First-principles data

According to PET-OMAD-S (machine-learned potential), orthorhombic Cd3PBi [Cmme] has a unit cell volume (20 atoms) of 515.2 Å³ and a volume per atom of 25.76 Å³.

According to DFT (r2SCAN), orthorhombic Cs-Au-Ga compound CsAu3Ga2 [Pnma] has a unit cell volume (24 atoms) of 550.1 Å³.

According to HSE12s, trigonal Rh-Cu-Al compound Rh2CuAl9 [P-3m1] has a unit cell volume of 174.5 Å³ and a number of formula units Z of 1.

At the PBE+D3(BJ) level, monoclinic ordered Ge0.5Si0.5O2 [P21] shows a unit cell volume of 170.5 Å³ and a number of atoms in the cell of 12.

According to DFT (PBE), monoclinic ZrGeSiO6 [P2] has a unit cell volume of 168.4 Å³ and a number of atoms in the cell of 9.

According to DFT (r2SCAN), rhombohedral Ca-Pd-Al compound Ca2Pd3Al [R-3m] has a unit cell volume (hexagonal axes) of 339.3 Å³ and a number of formula units Z of 3.

According to SevenNet-0 (machine-learned potential), hexagonal AuRhSe2 (gold rhodium selenide) [P63/mmc] has a conventional cell volume of 185.3 Å³ and a number of atoms in the cell of 8.

According to r2SCAN0, cubic silicon(IV) oxide (SiO2) [P213] has a unit cell volume of 359.3 Å³ and a number of atoms in the cell of 24.

According to OFR2, trigonal Cd3SeTe2 [P3m1] has a cell volume (Z = 1) of 192.8 Å³.

At the DFT (PBE) level, hexagonal La-Ag-Zn compound LaAgZn [P-6m2] shows a volume of the conventional unit cell (Z = 1) of 71.77 Å³ and a volume per atom of 23.92 Å³.

According to DFT (PBE), orthorhombic NbMnBC [Pnma] has a unit cell volume of 152.0 Å³ and a number of formula units Z of 4.

According to PET-OMat-S (machine-learned potential), orthorhombic Pb2Si11C [Imm2] has a cell volume of 589.6 Å³ and a number of atoms in the cell of 28.

According to DFT (PBEsol), orthorhombic V-Mo-Cu compound VMoCu14 [Imm2] has a unit cell volume of 379.0 Å³, a number of atoms in the cell of 32 and a volume per atom of 11.84 Å³.

According to r2SCAN+rVV10, 3R-tungsten(IV) sulfide has a cell volume (hexagonal axes, 9 atoms) of 163.1 Å³.

At the DFT (r2SCAN) level, orthorhombic Ca2CoNiN2 (calcium cobalt nickel nitride) [Pmmm] shows a volume of the unit cell of 87.14 Å³ and a number of atoms in the cell of 6.

At the DFT (r2SCAN) level, cubic silver(I) hexafluoroantimonate (AgSbF6) [Fm-3m] shows a unit cell volume (Z = 4) of 644.8 Å³ and a volume per atom of 20.15 Å³.

According to r2SCAN+rVV10, tetragonal ThTiBr4Cl4 [I-4] has a cell volume of 622.6 Å³ and a number of formula units Z of 2.

According to DFT (r2SCAN), monoclinic RbBiGeS4 [P21/c] has a unit-cell volume of 791.3 Å³ and a number of formula units Z of 4.

At the DFT (PBE) level, cubic Sr-Zn compound SrZn2 [Fd-3m] shows a unit-cell volume of 556.0 Å³, a number of formula units Z of 8 and a volume per atom of 23.17 Å³.

According to GAM, trigonal Cu-Ga-Al compound Cu2Ga2Al [P-3m1] has a volume of the conventional unit cell (5 atoms) of 78.08 Å³ and a volume per atom of 15.62 Å³.

At the SevenNet-0 (machine-learned potential) level, hexagonal TiNbN2 (titanium niobium nitride) [P-6m2] shows a conventional cell volume (4 atoms) of 41.96 Å³ and a volume per atom of 10.49 Å³.

At the DFT (LDA) level, CdCl2-type CdBr2 [R-3m] shows a unit cell volume (hexagonal axes, 9 atoms) of 234.4 Å³.

According to DFT (r2SCAN), cubic La-Tl compound La3Tl [Pm-3m] has a unit cell volume (4 atoms) of 130.9 Å³ and a volume per atom of 32.72 Å³.

At the DFT (r2SCAN) level, Na3Ca2SbO6 [C2/m] shows a unit cell volume of 311.0 Å³ and a number of atoms in the cell of 24.